Formula	Symmetry	System	Functional	ΔV/V_0 [%]
GeS2	P42/nmc	at 1 GPa	HSE06+D3	-4.632